Compound	Symmetry	Functional	Result
NiAs-type PtBi	No. 194	optB88-vdW	volume of the unit cell (Z = 2) 97.87 Å³
Sn3GeO8	P2	PET-OMat-S (machine-learned potential)	volume of the unit cell (12 atoms) 139.7 Å³
BaCd2P2	P-3m1	vdW-DF-cx	volume of the unit cell (5 atoms) 125.7 Å³
Ba2CaUO6	P21/c	r²SCAN	volume of the unit cell 327.6 Å³; number of atoms in the cell 20
ScHf2Zn9	C2/m	GGA-PBEsol	volume of the unit cell (Z = 2) 372.8 Å³
orthorhombic Cs₂CuNbSe₄	No. 70	optB88-vdW	volume of the unit cell (64 atoms) 2134 Å³
tetragonal CsLiZnTe₂	No. 119	r2SCAN+rVV10	volume of the unit cell (10 atoms) 307.1 Å³
CsLuCdSe3	Cmcm	GGA-PBEsol	volume of the unit cell 718.6 Å³; number of atoms in the cell 24
SrMgZn	P21/c	r²SCAN	volume of the unit cell 335.8 Å³; number of atoms in the cell 12
SrRhSi	P4/nmm	GGA-PBEsol	volume of the unit cell 140.6 Å³; number of atoms in the cell 6
rhombohedral BaCdSn₂O₆	No. 155	SevenNet-l3i5 (machine-learned potential)	volume of the unit cell (hexagonal axes) 415.1 Å³; number of atoms in the cell 30; volume per atom 13.84 Å³
orthorhombic Zr₆NbBi	No. 38	PET-OMat-S (machine-learned potential)	volume of the unit cell (16 atoms) 361.8 Å³; volume per atom 22.61 Å³
monoclinic NaErO₂	No. 15	r²SCAN	volume of the unit cell 420.2 Å³; number of formula units Z 8; volume per atom 13.13 Å³
orthorhombic MgTa₂N₄	No. 63	HSE	volume of the unit cell 309.1 Å³; number of atoms in the cell 28; volume per atom 11.04 Å³
tetragonal Sc₄Ti₄SiGe₃	No. 107	PET-OMat-S (machine-learned potential)	volume of the unit cell 444.8 Å³; number of formula units Z 2
rhombohedral Nb₄W₂AgCu	No. 166	HSE	volume of the unit cell (hexagonal axes) 400.5 Å³; number of formula units Z 3
orthorhombic Fe₆CoPd	No. 38	EAM (force field)	volume of the unit cell 191.0 Å³; number of formula units Z 2
rhombohedral GeSiPAs	No. 160	LDA	volume of the unit cell (hexagonal axes) 237.8 Å³; number of formula units Z 3
SrCl2·6H2O	P321	r2SCAN+rVV10	volume of the unit cell 216.1 Å³; number of atoms in the cell 21
orthorhombic SiGe	No. 24	HSE	volume of the unit cell (16 atoms) 342.5 Å³
trigonal Na₃O	No. 164	r2SCAN+rVV10	volume of the unit cell 88.12 Å³; number of atoms in the cell 4
tetragonal AgScS₂	No. 122	HSE	volume of the unit cell 391.6 Å³; number of atoms in the cell 16
rhombohedral Mg₃Te₂Se	No. 166	r2SCAN+rVV10	volume of the unit cell (hexagonal axes) 432.7 Å³; number of atoms in the cell 18
monoclinic Ca₃Hg₂P₄	No. 12	HSE	volume of the unit cell (Z = 2) 401.1 Å³
FeB-type TiSi	No. 62	GGA-PBE	volume of the unit cell (Z = 4) 119.6 Å³
orthorhombic Si₄CGe₃	No. 38	GGA-PBEsol	volume of the unit cell (16 atoms) 292.1 Å³
monoclinic Sn₃GeSi₈	No. 5	r²SCAN	volume of the unit cell 567.0 Å³; number of atoms in the cell 24; volume per atom 23.63 Å³
orthorhombic NiPtSi₂	No. 26	r²SCAN	volume of the unit cell 107.7 Å³; number of atoms in the cell 8
tetragonal Al₂CS	No. 122	LDA	volume of the unit cell (16 atoms) 238.2 Å³; volume per atom 14.89 Å³
tetragonal KMgSb	No. 129	PET-OMAD-S (machine-learned potential)	volume of the unit cell 186.4 Å³; number of atoms in the cell 6
hexagonal Zr₂W₃B₁₄	No. 187	r²SCAN	volume of the unit cell (19 atoms) 171.0 Å³
Ti4Mo	R-3m	HSE	volume of the unit cell (hexagonal axes) 248.7 Å³; number of atoms in the cell 15; volume per atom 16.58 Å³